Calculated properties

We ran r2SCAN on PbSb2O6-type SrSb2O6 and found that its total magnetic moment per formula unit is 0.00 μB. When ZrBr2 (zirconium bromide) (space group No. 160) is calculated with optB86b-vdW, the net moment is 0.00 μB/formula unit. When SrY2Si3O10 (space group P4/mmm) is calculated with r2SCAN, the total magnetic moment per formula unit is 0.00 μB. We ran PBEsol+SOC on CeAgAuGa2 intermetallic (space group No. 129) (remark: another spin order may be lower) and found that its magnetic moment is 0.68 μB per formula unit. When HfTi3N4 (hafnium titanium nitride) (space group No. 221) is calculated with r2SCAN, the net moment m per formula unit is 0.00 μB. We ran AM05 on CrOsCo4Al2 intermetallic (space group No. 166) (remark: another spin order may be lower) and found that its net moment m per formula unit is 7.54 μB. When Be3B2O6 (space group Cm) is calculated with r2SCAN, the total spin moment is 0.00 μB per formula unit. When Bi2GeS4 (space group No. 166) is calculated with r²SCAN+rVV10, the total spin moment is 0.00 μB/formula unit. When NiBr2 (nickel bromide) (space group No. 166) is calculated with LDA (remark: other calculations of this phase find no net moment), the net magnetic moment is 2.00 μB per formula unit. When CeTeCl (space group P4/nmm) is calculated with HSE03 (remark: other calculations of this phase find no net moment), the magnetic moment per formula unit is 1.00 μB. We ran optB88-vdW on InCrBF6 (space group P1) and found that its total spin moment is 4.00 μB/formula unit. When OsC3O3Cl2 (space group No. 144) is calculated with PBE0, the total spin moment is 0.00 μB per formula unit. We ran PBE on Ca3PN (space group No. 221) and found that its total magnetic moment per formula unit is 0.00 μB. When Nd2TiVO6 (neodymium titanium vanadium oxide) (space group No. 87) is calculated with r2SCAN (remark: 4f moments left out), the total spin moment is 0.00 μB per formula unit. We ran LDA (VWN) on CdFeSn (space group P4/nmm) and found that its total spin moment is 0.00 μB/formula unit. When Tl3Hf4Zr2N4 (space group P-6m2) is calculated with r2SCAN, the total magnetic moment is 0.00 μB per formula unit.